Simulation summary

- NiAs-type MgSe: r2SCAN unit cell volume (4 atoms) 81.82 Å³
- InAl₃P₃N [P3m1]: GFN1-xTB (tight binding) unit-cell volume 164.9 Å³, number of atoms in the cell 8, volume per atom 20.62 Å³
- InAlSeS [P3m1]: r²SCAN+D3(BJ) unit cell volume 101.4 Å³, number of formula units Z 1
- FrLuS₂ [P6₃/mmc]: HSE06 volume of the unit cell (8 atoms) 229.7 Å³
- Sc₃Rh₂ [P3̄m1]: r2SCAN cell volume V (Z = 1) 97.83 Å³
- Mn₂Co₃NiAu₂N [Fmm2]: SevenNet-l3i5 (machine-learned potential) cell volume 450.5 Å³, number of atoms in the cell 36
- CsCl [F4̄3m]: PET-OMAD-S (machine-learned potential) cell volume V 454.4 Å³, number of atoms in the cell 8
- Ba10MgCd [I4/mmm]: HSE06 unit cell volume 1411 Å³, number of atoms in the cell 24
- Fe₂Sb [P3̄m1]: r2SCAN unit-cell volume (Z = 6) 285.3 Å³
- LaHf2Hg3In6 [C2/m]: AM05 unit cell volume (Z = 2) 529.6 Å³
- double perovskite Ba₂MgUO₆: r²SCAN+U unit cell volume 591.2 Å³, number of atoms in the cell 40
- ordered ZnSe₀.₅Te₀.₅ [Pmn2₁]: Stillinger-Weber (force field) cell volume V 204.5 Å³, number of atoms in the cell 8
- YScN₂ [Cm]: PET-MAD-S 1.6 (machine-learned potential) cell volume 312.5 Å³, number of formula units Z 6
- K3PbSe3 [C2/m]: PBEsol volume of the unit cell 957.0 Å³, number of formula units Z 4
- CuCdGeSi₂As₅ [P1]: HSE06 conventional cell volume (Z = 1) 223.9 Å³, volume per atom 22.39 Å³
- Ba₆GeO₂ [C2/m]: r²SCAN+rVV10 unit cell volume 681.5 Å³, number of formula units Z 2, volume per atom 37.86 Å³
- SnF₄ [I4/mmm]: BLYP cell volume V 168.5 Å³, number of formula units Z 2
- Hf3SiO8 [P-43m]: r2SCAN conventional cell volume (12 atoms) 124.9 Å³, volume per atom 10.41 Å³
- Mg4STe3 [P3m1]: MS1 unit-cell volume 249.1 Å³, number of formula units Z 1, volume per atom 31.14 Å³
- AgTiF6 [P-1]: r²SCAN+U unit-cell volume (8 atoms) 111.0 Å³
- BiAl₃Te₆ [P1]: r²SCAN+rVV10 cell volume V 1970 Å³, number of atoms in the cell 60
- TlHg4F5 [P4/nmm]: r²SCAN+rVV10 unit cell volume 364.4 Å³, number of formula units Z 2
- Mg₃Y₃RhAgAu [P6̄]: r2SCAN conventional cell volume 200.7 Å³, number of atoms in the cell 9
- CsAgZrSe₃ [Cmcm]: r2SCAN unit cell volume (Z = 4) 683.8 Å³, volume per atom 28.49 Å³
- ScCuGa₂ [Cmcm]: PET-MAD-S 1.6 (machine-learned potential) unit cell volume (Z = 4) 254.2 Å³
- BaGaInS₄ [P4/nbm]: r²SCAN+rVV10 cell volume V 366.9 Å³, number of atoms in the cell 14, volume per atom 26.21 Å³
- SiSn [P-6m2]: SCAN0 (remark: doubtful: the cell may not be fully relaxed) conventional cell volume 106.3 Å³, number of atoms in the cell 4
- K₃TlP₂ [Ibam]: r2SCAN cell volume V 775.2 Å³, number of atoms in the cell 24
- Mn₂PtPdNi₄ [Pmmm]: MACE-MPA-0 (machine-learned potential) cell volume (Z = 1) 102.4 Å³, volume per atom 12.80 Å³
- Pb₃ZrTi₂O₉ [Cmmm]: r²SCAN+rVV10 unit-cell volume 385.8 Å³, number of formula units Z 2
- chalcopyrite-type CuPN₂: HSE06 unit cell volume 153.1 Å³, number of formula units Z 4
- Ta₂O₅ [Pmm2]: PET-MAD-S 1.6 (machine-learned potential) unit-cell volume (14 atoms) 173.6 Å³